| compound | symmetry | system | theory | remark | result |
|---|---|---|---|---|---|
| La$_{2}$Pd$_{6}$Ge$_{3}$ | P$\bar{6}$2m, no. 189 | - | r2SCAN | - | worst-axis resistivity scaling figure of merit ρ$_{0}$ × λ 22.4 ×10⁻¹⁶ Ω m² |
| CeHfGe$_{2}$O$_{8}$ | I$\bar{4}$m2, no. 119 | - | r2SCAN | - | effective hole mass parallel to the ab plane 1.2 m_e; m*$_{h}$,∥c 15 m_e |
| Na$_{3}$LiZnRuO$_{6}$ | C2, no. 5 | - | r2SCAN | - | closest Ru–O contact distance 1.92 angstrom; closest Zn–O contact distance 2.06 angstrom; closest Li–O contact distance 2.14 angstrom; closest Na–O contact distance 2.28 angstrom |
| Bi$_{5}$Sb$_{7}$ | Cm, no. 8 | (010) facet, d$_{slab}$ = 13.2 Å | PBEsol+D3(BJ) | doubtful: the cells may differ in a second way, such as a distortion that only some of them made, so their differences needn't come from the stated change | surface ionisation energy 4.32 eV |
| Cu$_{3}$Pd(P$_{2}$O$_{7}$)$_{2}$ | P1, no. 1 | - | r2SCAN+rVV10 | the magnetic order is undecided | total magnetic moment per atom 0.05 Bohr magnetons per atom |
| RbAgVTe$_{3}$ | P2$_{1}$/m, no. 11 | - | r2SCAN+rVV10 | - | Rb 4p PDOS per atom integrated over occupied states 6.0; normalized first moment of the occupied Rb 4p projected density of states about E$_{F}$ -11.73 eV; Ag 4d PDOS per atom integrated over occupied states 9.8; normalized first moment of the occupied Ag 4d projected density of states about E$_{F}$ -4.80 eV; V 3d PDOS per atom integrated over occupied states 3.8; normalized first moment of the occupied V 3d projected density of states about E$_{F}$ -1.68 eV |
| ScZr$_{4}$Ga | Cmmm, no. 65 | - | PBEsol | - | lowest optical-branch frequency at the BZ center (negative for an imaginary mode) 63.37 cm^-1 |
| half-Heusler ZrPdPb | F$\bar{4}$3m, no. 216 | at T = 600 K | r2SCAN | - | cubic anharmonic force as a percentage of the harmonic force at classical thermal displacements 21; 100 × τ$_{4ph}$⁻¹/τ$_{total}$⁻¹ for heat-carrying modes 8; percentage of lattice thermal conductivity from wave-like tunnelling 1 |
| BiTiNbO6 | P1 | (1-10) surface | r2SCAN+rVV10 | - | surface energy per unit area 1.00 J/m2 |
| PtGeBi | P213 | - | r2SCAN | - | mean net atomic charge of Pt from Bader analysis -0.92 e; mean net atomic charge of Ge from Bader analysis 0.38 e; mean net atomic charge of Bi from Bader analysis 0.54 e |
| SrEuNiO$_{2}$Br$_{2}$ | I4mm, no. 107 | - | r2SCAN+U | - | energy above the ground-state hull 133 meV/atom; crystal density 5.92 g/cm³ |
| LiV(PO$_{4}$)F | P$\bar{1}$, no. 2 | - | r2SCAN+U | - | net magnetization 0.27 T |